r2SCAN0 run on monoclinic PtPdCa2H8 (C2/m, no. 12) (remark: doubtful: it includes the strain energy of another functional's geometry) finished: energy of mixing from CaPtH4 and CaPdH4 in the Immm structure = 0.081 meV/atom